DFT results

ordered AlP$_{0.875}$As$_{0.125}$ in Pmm2, orthorhombic by GFN1-xTB (tight binding) => lowest optical phonon frequency at Γ (imaginary shown as negative) 69.42 1/cm
GaScN2 in R3m, on the lattice of GaAlN2 by DFT-PBEsol => lowest optical phonon frequency at Γ (imaginary shown as negative) 85.27 1/cm
AlB2-type B$_2$V in P6/mmm, hexagonal by DFT-PBEsol => lowest optical phonon frequency at Γ (imaginary shown as negative) 487.6 1/cm, phonon-limited basal-plane resistivity at 300 K 8.452 μΩ cm, phonon-limited electrical resistivity ρ$_c$ at 300 K 6.316 μΩ cm, λ$_{ep}$ 0.307, electronic mean free path at T = 300 K 9.870 nm; vs experimental value: resistivity = 23 μΩ cm (298 K), resistivity = 13 μΩ cm
C$_3$TaTiW in I4mm, tetragonal by DFT-PBEsol => lowest optical phonon frequency at Γ (imaginary shown as negative) 122.8 1/cm
Al$_3$As$_2$P in P3m1, trigonal by PET-OMat-S+D3(BJ) (machine-learned potential) => lowest optical phonon frequency at Γ (imaginary shown as negative) 61.10 1/cm, average κ$_L$ at 300 K 50.10 W/(m K), basal-plane (⊥ c) lattice thermal conductivity at T = 300 K 55.10 W/(m K), c-axis phonon thermal conductivity κ$_{ph}$ at T = 300 K 40.10 W/(m K), Tr(κ$_L$)/3 at 300 K with zero isotopic mass variance 50.10 W/(m K)
Si2N in P42/mnm by DFT-PBEsol => lowest optical phonon frequency at Γ (imaginary shown as negative) -77.52 1/cm
AlAs$_2$B in P$\bar{4}$m2, tetragonal by DFT-PBEsol => lowest optical phonon frequency at Γ (imaginary shown as negative) 116.2 1/cm, c-axis phonon thermal conductivity κ$_{ph}$ at T = 300 K 61.23 W/(m K)
C$_3$Si$_2$Ti in P3m1, trigonal, under biaxial strain of +0.75% in the (0001) plane by DFT-PBEsol => lowest optical phonon frequency at Γ (imaginary shown as negative) 133.0 1/cm, average κ$_L$ at 300 K 116.5 W/(m K), basal-plane (⊥ c) lattice thermal conductivity at T = 300 K 145.5 W/(m K), c-axis phonon thermal conductivity κ$_{ph}$ at T = 300 K 58.35 W/(m K), Tr(κ$_L$)/3 at 300 K with zero isotopic mass variance 131.4 W/(m K)
ordered Mg$_{0.5}$Zn$_{0.5}$O in P4/mmm, tetragonal by DFT-PBEsol => lowest optical phonon frequency at Γ (imaginary shown as negative) 183.4 1/cm, average κ$_L$ at 300 K 18.17 W/(m K), basal-plane (⊥ c) lattice thermal conductivity at T = 300 K 18.60 W/(m K), c-axis phonon thermal conductivity κ$_{ph}$ at T = 300 K 17.32 W/(m K), Tr(κ$_L$)/3 at 300 K with zero isotopic mass variance 18.63 W/(m K)
C$_3$Nb$_2$W$_2$ in I4/mmm, tetragonal by SevenNet-0 (machine-learned potential) => lowest optical phonon frequency at Γ (imaginary shown as negative) -55.04 1/cm
AlCuPt in P3m1, trigonal by DFT-r2SCAN => lowest optical phonon frequency at Γ (imaginary shown as negative) 85.22 1/cm, phonon-limited basal-plane resistivity at 300 K 9.725 μΩ cm, phonon-limited electrical resistivity ρ$_c$ at 300 K 7.859 μΩ cm, λ$_{ep}$ 0.399, electronic mean free path at T = 300 K 9.832 nm
BaCdFP in P4/nmm, tetragonal, under biaxial strain of +1.5% in the (001) plane by DFT (LDA) => lowest optical phonon frequency at Γ (imaginary shown as negative) 61.23 1/cm
GePtZr in F$\bar{4}$3m, cubic by DFT-PBEsol => lowest optical phonon frequency at Γ (imaginary shown as negative) 177.8 1/cm, mean clamped-ion dielectric constant 17.23, average κ$_L$ at 300 K 15.30 W/(m K), Tr(κ$_L$)/3 at 300 K with zero isotopic mass variance 15.96 W/(m K), long-wavelength index of refraction (isotropic average) 4.151, n$_e$ − n$_o$ 0.000
Br$_4$K$_2$Pd in P4/mmm, tetragonal by DFT-PBEsol => lowest optical phonon frequency at Γ (imaginary shown as negative) 47.16 1/cm
tetragonal GeO$_2$, under biaxial strain of +2.25% in the (110) plane by MACE-MPA-0 (machine-learned potential) => lowest optical phonon frequency at Γ (imaginary shown as negative) 168.5 1/cm
HfN$_3$NbTa in I4mm, tetragonal by PET-MAD-S 1.6 (machine-learned potential) => lowest optical phonon frequency at Γ (imaginary shown as negative) 101.5 1/cm
CdAs2O6 in P-31m, at 3 GPa by DFT-PBEsol => lowest optical phonon frequency at Γ (imaginary shown as negative) 132.3 1/cm, average κ$_L$ at 300 K 11.65 W/(m K), basal-plane (⊥ c) lattice thermal conductivity at T = 300 K 13.95 W/(m K), c-axis phonon thermal conductivity κ$_{ph}$ at T = 300 K 7.059 W/(m K), Tr(κ$_L$)/3 at 300 K with zero isotopic mass variance 11.82 W/(m K)
MoSeTe in R3m, +4.5% shear strain between [1-100] and [0001] by PBE+D3(BJ) => lowest optical phonon frequency at Γ (imaginary shown as negative) 137.4 1/cm, mean clamped-ion dielectric constant 16.85, long-wavelength index of refraction (isotropic average) 4.105
half-Heusler AlLiSi, under biaxial strain of -1% in the (110) plane by MACE-MPA-0 (machine-learned potential) => lowest optical phonon frequency at Γ (imaginary shown as negative) 309.1 1/cm
CuNb$_2$Ru in I4/mmm, tetragonal by DFT-PBEsol => lowest optical phonon frequency at Γ (imaginary shown as negative) 147.3 1/cm, phonon-limited basal-plane resistivity at 300 K 29.93 μΩ cm, phonon-limited electrical resistivity ρ$_c$ at 300 K 33.52 μΩ cm, λ$_{ep}$ 0.929, electronic mean free path at T = 300 K 3.196 nm
GaBPSb in P3m1, at 6 GPa by DFT-PBEsol => lowest optical phonon frequency at Γ (imaginary shown as negative) 67.12 1/cm, average κ$_L$ at 300 K 75.08 W/(m K), basal-plane (⊥ c) lattice thermal conductivity at T = 300 K 83.52 W/(m K), c-axis phonon thermal conductivity κ$_{ph}$ at T = 300 K 58.19 W/(m K), Tr(κ$_L$)/3 at 300 K with zero isotopic mass variance 78.62 W/(m K)
TiTaGe2 in Pmmm by DFT-r2SCAN => lowest optical phonon frequency at Γ (imaginary shown as negative) 81.93 1/cm
A15 V3Au in Pm-3n by DFT-PBEsol => lowest optical phonon frequency at Γ (imaginary shown as negative) 86.31 1/cm
ordered Sc$_{0.75}$Al$_{0.25}$N in I4/mmm, tetragonal, under biaxial strain of +1% in the (001) plane by DFT-PBEsol (remark: doubtful) => lowest optical phonon frequency at Γ (imaginary shown as negative) -76.32 1/cm